First-principles data

r2SCAN meta-GGA gives Ag6VBa (space group P2_1/m, No. 11) a D_calc of 8.19 g/cm3, an energy above the convex hull of competing phases of 67 meV atom⁻¹, a cohesive energy of 3.05 eV per atom and a total DOS at the Fermi energy of 0.40 per eV per atom.
r2SCAN meta-GGA gives GeC (space group R3m, No. 160) a D_calc of 5.892 g/cm3, a mean nearest-neighbour (NN) spacing of 1.977 angstrom, a lattice constant a of 3.228 angstrom, a lattice parameter c of 71.39 angstrom and an average Ge-site bond length (4 nearest neighbors) of 1.979 angstrom.
r²SCAN+rVV10 gives a-Zn0.75Sn0.16In0.09O1.205 (remark: a learned potential made the glass) a material density of 5.932 g/cm3, a Young's modulus of 102.910 GPa, an average coordination number of the cations of 4.596, a mean bond distance of 2.026 angstrom and an energy of formation of -1.628 eV per atom.
Experimentally, W2Hf (Fd-3m) has a density of 17.03 g/cm³ (Cu2Mg type). r2SCAN meta-GGA gives C15 W2Hf a D_calc of 16.69 g/cm3, an energy above the convex hull of competing phases of -172 meV atom⁻¹, a cohesive energy of 7.64 eV per atom and a total DOS at the Fermi energy of 0.36 per eV per atom.
r²SCAN+rVV10 predicts that Ti5Te6 (space group C2/m, No. 12) has a D_calc of 6.39 g/cm3, an energy above the convex hull of competing phases of 34 meV atom⁻¹, a cohesive energy of 4.43 eV per atom and a total DOS at the Fermi energy of 0.47 per eV per atom.
r²SCAN+U+rVV10 gives WSnCoO6 (space group P-1, No. 2) a D_calc of 7.49 g/cm3.
r2SCAN meta-GGA predicts that In3AlO6 (space group R-3) has a D_calc of 6.57 g/cm3, an energy above the convex hull of competing phases of 25 meV atom⁻¹ and a cohesive energy of 4.96 eV per atom.
Measurements on Ti4BaO9 (Pmmn) find a density of 4.6 g/cm³ (pycnometric). r²SCAN+U gives Ti4BaO9 (space group Pmmn, No. 59) a D_calc of 4.48 g/cm3 and an energy above the convex hull of competing phases of 11 meV atom⁻¹.